Formula, Space group, Case, Method, Density of states N(E) averaged over approximately EF ± 0.4 eV [states/eV per atom]
tetragonal Ti-V-Pd compound TiV5Pd2, P-4m2, "Ta_Ti, 1/4 substitution", r²SCAN+SOC, 1.157